When the (001) surface of C12H10O2PbS2 (space group P2_1/c, monoclinic) (terminated by H over H (out of HO), a half-occupied layer of H2C4, O (out of HO), C and C, from the bulk band edges) is calculated with HSE06, the surface electron affinity is 3.22 eV.
We ran r2SCAN on the (11-20) surface of Ba3SrBiO6 (space group R-3, rhombohedral) (terminated by Ba2O over O, from the bulk band edges) and found that its surface electron affinity is 1.55 eV.
We ran r2SCAN on the (1-11) surface of Ge3(PO4)F3 (space group P1, triclinic) (terminated by F (out of OF) over O, from the bulk band edges) and found that its surface electron affinity is 2.94 eV.
When the (210) surface of RbBa2(N3)5 (space group P2/c, monoclinic) (terminated by 3 N over 2 N, 3 N and RbBa2N3, from the bulk band edges) is calculated with HSE06, the surface electron affinity is 1.38 eV.
When the (100) surface of Mg5Si2O8F2 (space group P21/c) (ending in Mg over F, from the bulk band edges) is calculated with r2SCAN, the surface electron affinity is 0.51 eV.
When the (100) surface of ScCuSSe (space group C2/m) (12.4 Å film) is calculated with vdW-DF3-opt1, the surface electron affinity is 4.13 eV.
We ran PBEsol on the (11-20) surface of Hf2ZrSiC4 (space group P3m1) (3.5 Å film) and found that its surface electron affinity is 2.74 eV.
When the (110) surface of MgCd7Te8 (space group F-43m, cubic) (terminated by a half-occupied layer of Cd4Te4 over MgCd3Te4, from the bulk band edges) is calculated with r2SCAN+rVV10, the surface electron affinity is 4.36 eV.
We ran HSE06 on the (10-1) surface of Ca3Al2TiO8 (space group P2_1, monoclinic) (terminated by CaAl over O, from the bulk band edges) and found that its surface electron affinity is 1.16 eV.
When the (001) surface of Cu2CdSiTeSe3 (space group Cm, monoclinic) (terminated by a half-occupied layer of Cu over Te, from the bulk band edges) is calculated with r2SCAN, the surface electron affinity is 3.87 eV.
When the (103) surface of stannite Cu2MnSnSe4 (space group I-42m) (ending in half a plane of Mn over Se, from the bulk band edges) is calculated with HSE06, the surface electron affinity is 4.77 eV.
We ran r2SCAN+rVV10 on the (110) surface of GaNbO4 (space group I4_1md, tetragonal) (9.3-Å-thick slab) and found that its surface electron affinity is 5.22 eV.
We ran r2SCAN on the (010) surface of Cs2PbBrI3 (space group Immm, orthorhombic) (9.3-Å-thick slab) and found that its surface electron affinity is 3.07 eV.
We ran HISS on the (100) surface of AgSbS2 (space group Pnma, orthorhombic) (15.4-Å-thick slab) and found that its surface electron affinity is 4.58 eV.
When the (31-1) surface of Sr2InTaO6 (space group C2/m, monoclinic) (terminated by O over O and O, from the bulk band edges) is calculated with r2SCAN, the surface electron affinity is 2.10 eV.
When the (10-1) surface of BiAl(BO3)2 (space group C2) (ending in O over O, from the bulk band edges) is calculated with r2SCAN, the surface electron affinity is 3.91 eV.
When the (110) surface of Ag2Al2Te3Se (space group C2) (ending in Ag over Te, from the bulk band edges) is calculated with r2SCAN+rVV10, the surface electron affinity is 3.76 eV.
We ran HSE06 on the (100) surface of ST12 Ge (terminated by Ge over Ge, Ge and Ge, from the bulk band edges) and found that its surface electron affinity is 4.01 eV. As measured, Ge (diamond, Fd-3m) has a surface electron affinity of 4.1 eV (300 K).
When the (103) surface of stannite Ag2CdGeSe4 (terminated by Se over Ge, from the bulk band edges) is calculated with r2SCAN+rVV10, the surface electron affinity is 5.22 eV.
We ran HSE06 on the (20-1) surface of FeMo2S4 (space group C2/c, monoclinic) (terminated by a half-occupied layer of S over Mo, Mo, a half-occupied layer of S, a half-occupied layer of S, 2 S and 2 S, from the bulk band edges) and found that its surface electron affinity is 4.17 eV.
We ran HSE06 on the (01-12) surface of ZnSnF6 (space group R-3, rhombohedral) (terminated by a half-occupied layer of F over 2 F and ZnSn, from the bulk band edges) and found that its surface electron affinity is 5.58 eV.
We ran HLE17 on the (100) surface of CsHO (space group Pnma, orthorhombic) (11.0-Å-thick slab) and found that its surface electron affinity is 1.00 eV.
When the (11-1) surface of Cu2Ga2Se3S (space group C2) (ending in Cu over GaSe2, from the bulk band edges) is calculated with r2SCAN, the surface electron affinity is 4.36 eV.
We ran HSE06 on the (110) surface of ZrMo2O8 (space group C2/c) (ending in O over half a plane of Mo, O, O, 2 O and MoO, from the bulk band edges) and found that its surface electron affinity is 6.30 eV.
When a 2D form of ScSbSe3 (-0.8% equibiaxial in-plane strain) is calculated with LAK (remark: doubtful), the electron affinity is 5.07 eV.
When the (010) surface of sinoite (Si2ON2) (terminated by 2 N over 2 Si, from the bulk band edges) is calculated with r2SCAN, the surface electron affinity is 1.57 eV.
We ran HSE06 on the (101) surface of HfTi2Pd4Sb4 (space group I-42m) (ending in Sb over Pd, from the bulk band edges) and found that its surface electron affinity is 4.03 eV.
We ran optPBE-vdW on the (010) surface of Na2TlAs (space group P21/m) (4.5 Å film) and found that its surface electron affinity is 2.35 eV.
We ran HSE06 on the (101) surface of ErZnAsO (space group P4/nmm, tetragonal) (terminated by Er over ZnO, from the bulk band edges) (remark: 4f levels left out) and found that its surface electron affinity is 1.60 eV.
When the (110) surface of CaAl4O7 (space group C2/c, monoclinic) (terminated by O over Al, a half-occupied layer of O and Al, from the bulk band edges) is calculated with r2SCAN, the surface electron affinity is 3.75 eV.
When the (001) surface of Mg2NiTa2O8 (space group C2/c, monoclinic) (terminated by O over 2 O, from the bulk band edges) is calculated with r2SCAN+U, the surface electron affinity is 3.35 eV.
We ran r2SCAN+rVV10 on the (10-10) surface of wurtzite CdSe (terminated by CdSe over CdSe, from the bulk band edges) and found that its surface electron affinity is 4.94 eV. Measurements on CdSe (hexagonal, P63mc) find a surface electron affinity of 4.95 eV.